Calculated properties

According to r2SCAN, Li₂MnCl₄ (Imma) has a magnetic moment of 0.00 μB per formula unit. At the r2SCAN level, BeSiO₃ (Aem2) shows a magnetic moment of 0.00 μB per formula unit. At the PBEsol level, Fe₃CoPt₄Ni₄ (Pmm2) (remark: another spin order may be lower) shows a magnetic moment of 15.10 μB per formula unit. According to r2SCAN+rVV10, Mn₂ZnGa (Fm-3m) (remark: another spin order may be lower) has a magnetic moment of 7.12 μB per formula unit. According to r2SCAN+rVV10, CsTlBiBr5 (Ima2) has a magnetic moment of 0.00 μB per formula unit. According to r2SCAN, PdCu₃Sb₂ (P4mm) has a magnetic moment of 0.00 μB per formula unit. At the LAK level, FeMn₃Zn₄ (P4/mmm) (remark: another spin order may be lower) shows a magnetic moment of 12.66 μB per formula unit. At the r2SCAN level, Ce₈C₄O₃ (C2/m) shows a magnetic moment of 7.03 μB per formula unit. At the SCAN+rVV10 level, MoNiAl (P-6m2) (remark: doubtful; another spin order may be lower) shows a magnetic moment of 0.67 μB per formula unit. According to BEEF-vdW, VAu (P4/nmm) has a magnetic moment of 0.00 μB per formula unit. At the r2SCAN level, KBa₄V₃O₁₂ (Im-3m) shows a magnetic moment of 0.00 μB per formula unit. According to PBEsol, Ho₅In₃ (I4/mcm) (remark: 4f moments left out) has a magnetic moment of 0.00 μB per formula unit. According to r2SCAN+U, ZnFeO(PO4) (C2/c) has a magnetic moment of 0.00 μB per formula unit. At the N12 level, manganese gallate (C2/m) (remark: not the ground state) shows a magnetic moment of 5.00 μB per formula unit. According to r2SCAN, Pd₃Ge₂ (Pnma) has a magnetic moment of 0.00 μB per formula unit. According to r2SCAN+U, Na₃UF₇ (Cm) has a magnetic moment of 2.00 μB per formula unit. At the HSE06 level, WCo₇ (Fm-3m) shows a magnetic moment of 12.66 μB per formula unit. At the r2SCAN+U level, NaNp₂Cl₈ (C2/m) shows a magnetic moment of 7.00 μB per formula unit. At the r2SCAN level, Rb₁₀Cd₂O₇ (P-1) shows a magnetic moment of 0.00 μB per formula unit. According to r2SCAN+U, Ba₄MgPu₃O₁₂ (C2/m) has a magnetic moment of 4.0 μB per formula unit. According to r2SCAN, BeAl2SnN4 (Cm) has a magnetic moment of 0.00 μB per formula unit. At the r2SCAN+rVV10 level, In₂ZrBr₆ (P4/mnc) shows a magnetic moment of 0.00 μB per formula unit. At the r2SCAN level, Sr₆P₃N (P2₁/c) shows a magnetic moment of 0.00 μB per formula unit. According to r2SCAN+U, manganese metagermanate ilmenite has a magnetic moment of 0.00 μB per formula unit. At the r2SCAN level, LiMgAlP₂ (Pna2₁) shows a magnetic moment of 0.00 μB per formula unit. According to r2SCAN, SnGeO₄ (Cmmm) has a magnetic moment of 0.00 μB per formula unit. According to WC, MnNi5Sn2N2 (I4/mmm) (remark: another spin order may be lower) has a magnetic moment of 2.74 μB per formula unit. At the PBE level, Sc₂Fe₄Nb₂Si₇ (I4/mmm) (remark: another spin order may be lower) shows a magnetic moment of 1.53 μB per formula unit. At the vdW-DF3-opt2 level, Sr₂Sb (R-3m) shows a magnetic moment of 0.00 μB per formula unit. According to r2SCAN, WMn₂B₄ (Immm) has a magnetic moment of 4.11 μB per formula unit. According to r2SCAN+rVV10, MnAsSe4 (P-1) (remark: another spin order may be lower) has a magnetic moment of 2.43 μB per formula unit. According to r2SCAN+rVV10, rock-salt lanthanum nitride (Fm-3m) has a magnetic moment of 0.00 μB per formula unit.